compound  symmetry  system  method  calculated smallest direct gap [eV]
tetragonal CsRbTe  No. 129  (001) plane strained biaxially by +3%, remaining dimensions unchanged  HSE06  2.532